First-principles data

| crystal | symmetry | system | functional | G0W0 correction to the HSE06 band gap [eV] |
|---|---|---|---|---|
| BaMgSbF | P4/nmm | start: HSE06 | derived from G0W0@HSE06 | 0.56 |